DFT results

MnPd3Pt2 (space group #5) / DFT-r2SCAN (remark: not the ground state) / volume of the unit cell (12 atoms): 179.9 Å³
Sc4RhIn3 (space group #123) / DFT-r2SCAN / volume of the unit cell (Z = 1): 167.4 Å³ / volume per atom: 20.93 Å³
ZrRe3B4 (space group #176) / DFT-PBE / volume of the unit cell (16 atoms): 174.9 Å³ / volume per atom: 10.93 Å³
MgRhCu4 (space group F-43m) / DFT-r2SCAN / unit cell volume (Z = 4): 309.1 Å³ / volume per atom: 12.88 Å³